Simulation summary

compound & space group & system & theory & remark & result \\
\hline
Ir$_5$InAl$_4$ & P4/mmm, #123 & - & GGA-PBEsol & - & enthalpy of formation -0.76 eV per atom \\
SrMo$_2$O$_4$(AsO$_4$)$_2$ & P2$_1$/c, #14 & - & r²SCAN & - & electric field gradient V$_{zz}$ at Sr -5.63 ×10²¹ V/m²; Sr-site field-gradient asymmetry parameter 0.90; Sr NQCC (absolute value) 41.5 MHz; highest NQR transition frequency for Sr 6.45 MHz; electric field gradient V$_{zz}$ at Mo -8.25 ×10²¹ V/m²; Mo-site field-gradient asymmetry parameter 0.83 \\
Zn2MoO4(TeO3) & P21 & (101) surface, ending in O over OTe, MoO, 2 O, ZnO2 and Zn & r²SCAN & - & energy of occupied surface states above the valence band maximum 0.27 eV; directionally averaged tensile surface stress 0.2 N/m \\
TiSi$_2$(021) (Cmcm) with a marcasite-type NiSb$_2$(010) overlayer & - & - & r²SCAN+rVV10 & - & interfacial work of separation 1.63 J m-2; shortest interatomic distance across the interface 2.28 Å; contact potential difference -0.28 eV \\
monoclinic ZrO$_2$ & P2$_1$/c, #14 & carbon–nitrogen defect pair ($\mathrm{C_{O}}$–$\mathrm{N_{O}}$) & PBE0 & a level of C_O–N_O may be missing & (+5/+3) charge transition level above the VBM 2.87 eV; (+3/+2) charge transition level above the VBM 3.37 eV; (+2/+1) charge transition level above the VBM 3.60 eV; (+1/-3) charge transition level above the VBM 4.02 eV \\
Mg$_8$NiIn$_2$ & Immm, #71 & - & r²SCAN & - & bulk modulus B$_0$ 47 GPa \\
RaMgPH & P3m1, #156 & - & r²SCAN & - & average volume per atom 22.9 A^3/atom \\
Y2Rh4SnGe3 & P-4m2 & - & r²SCAN & - & yttrium 4d density of states at the Fermi energy per eV per yttrium atom 0.67; rhodium 4d density of states at the Fermi energy per eV per rhodium atom 0.42; tin 5s density of states at the Fermi energy per eV per tin atom 0.027; tin 5p density of states at the Fermi energy per eV per tin atom 0.37; germanium 4s density of states at the Fermi energy per eV per germanium atom 0.045; germanium 4p density of states at the Fermi energy per eV per germanium atom 0.34 \\
ScNi$_2$Au & P4/mmm, #123 & - & r²SCAN & - & ⟨q$_{Bader}$⟩(Sc) 1.60 e; ⟨q$_{Bader}$⟩(Ni) -0.29 e; ⟨q$_{Bader}$⟩(Au) -1.01 e \\
KPrF$_4$ & Pnma, #62 & - & r²SCAN & - & ⟨V$_{Bader}$⟩(K) 18.5 Å3; ⟨V$_{Bader}$⟩(Pr) 16.0 Å3; ⟨V$_{Bader}$⟩(F) 14.4 Å3 \\
Na(110) on B-ended ZrB2(0001) (aluminium diboride structure) & - & - & r²SCAN+rVV10 & - & interfacial work of separation 2.38 J m-2; W$_{adh}$ (upper limit 2 × metal surface energy) 0.53 J m-2; contact angle 0 degrees; interfacial distance 1.99 Å \\
CrCo$_2$Ge & P4/mmm, #123 & -0.8% isotropic strain within the (110) plane & GGA-PBEsol & - & ε$_{zz}$ (z normal to the (110) plane) 1.005 % \\
MoNi$_{12}$Sn$_3$ & P4/mmm, #123 & - & r²SCAN & - & bulk modulus B$_0$ 198 GPa \\
PbO$_2$ & C2/m, #12 & 300 K & r²SCAN & - & median phonon group velocity (heat-carrying modes, κ$_{max}$ direction) 2.0 km/s; median lifetime of heat-carrying phonons along the direction of highest thermal conductivity 15 ps \\
Ag$_2$SnTe$_2$ & Pm, #6 & - & HSE & - & calculated smallest direct band-gap energy E$_g$,dir 0.76 eV; calculated E$_g$ (with SOC) 0.45 eV; calculated direct gap E$_g$,dir with spin-orbit coupling included 0.51 eV \\
Zr2OsSi2 & P4/mbm & - & r²SCAN & - & Fermi-level density of states g(E$_F$) in the presence of SOC 0.32 per eV per atom; cohesive energy per atom with spin-orbit coupling (SOC) 6.58 eV per atom \\
YbGe$_2$VO$_7$ & P1, #1 & - & r²SCAN+U & - & average volume per atom 12.4 A^3/atom \\
C$_{26}$H$_{46}$Si$_2$ & P$\bar{1}$, #2 & - & r²SCAN+rVV10 & - & shortest C–H distance 1.09 Å; shortest C–C bond length 1.22 Å; shortest Si–C distance 1.83 Å \\
CaAl$_4$(112) slab & I4/mmm, #139 & - & r²SCAN+rVV10 & - & workfunction 4.03 eV \\
MgFeSn4 & I4/mcm & - & r²SCAN & - & crystal elongation from the Wulff construction 1; Wulff shape flatness 1.107; relative area of the most exposed facet family in the Wulff construction 30 %; mean specific surface energy of the Wulff polyhedron 0.62 J m-2; E$_{form}$ (5 nm NP) 0.183 eV per atom; Wulff crystal sphericity 0.96 \\
Y$_6$As$_5$Se & C2/m, #12 & - & r²SCAN & - & elastic stiffness C46 18.4 GPa \\
Ca$_2$GeSe$_3$ & Immm, #71 & - & HSE & - & calculated band gap E$_g$ 1.91 eV \\
BaMgAl3 & I-4m2 & - & r²SCAN & - & shortest Al–Al bond length 2.69 Å; shortest Mg–Al distance 2.81 Å; shortest Ba–Al distance 3.54 Å \\
BaSnTe$_2$ & P2$_1$/c, #14 & - & r²SCAN+rVV10 shifted to the HSE06 gap & - & static refractive index n(0) 3.09; high-frequency dielectric constant 9.52; refractive index at a wavelength of 589 nm 4.70; long-wavelength Δn 0.206; optical birefringence at 589 nm 1.885; photon energy hν at the 1 per micron onset of direct absorption 2.00 eV \\
Na$_2$MgSnBr$_6$ & R3, #146 & - & MACE-MPA-0 (machine-learned potential) & without LO-TO splitting & highest Γ-point phonon frequency 186 cm-1 \\
LaPt2Zn2 & I4/mmm & - & PBEsol+SOC & - & electron-phonon interaction constant λ$_{el}$-ph 0.50; share of the total EPC constant due to the three lowest-frequency phonon branches 59 %; critical temperature for superconductivity 0.40 K; T$_c$ (anisotropic) 0.44 K; superconducting transition temperature from the McMillan formula 0.51 K; Allen-Dynes superconducting critical temperature 0.52 K \\
La$_3$InSn$_3$ & C2/m, #12 & - & r²SCAN & - & elastic stiffness C11 108 GPa; elastic stiffness C12 39.5 GPa; elastic stiffness C13 18.4 GPa; elastic stiffness C22 90.6 GPa; elastic stiffness C23 53.8 GPa; elastic stiffness C33 97.7 GPa \\
LaFeRuGe$_2$ & I$\bar{4}$m2, #119 & - & r²SCAN & - & plasma frequency 2.21 eV; rms electron group velocity at E$_F$ 2.60 ×10⁵ m/s; interconnect figure of merit ρλ 28.2 ×10⁻¹⁶ Ω m²; minimum plasma energy ħω_p 2.18 eV; largest principal plasma frequency 2.23 eV; product of resistivity and electron mean free path along the most favourable axis 27.3 ×10⁻¹⁶ Ω m² \\
YZr4N4 & I4/m & temperature: 1600 & PET-MAD, by classical dynamics at 300 K & - & α$_L$(300 K) from MD with a universal MLIP 8.3 ppm/°C \\
Mg6IrRh2Cu3 & C2/m & at 12 GPa & HSE & - & average volume per atom 13.6 A^3/atom \\
BaTaO$_3$ & Pm$\bar{3}$m, #221 & - & r²SCAN & without LO-TO splitting & highest Γ-point phonon frequency 552 cm-1 \\
RuSbO4 & P21/c & - & r²SCAN & - & calculated band gap E$_g$ 0.71 eV \\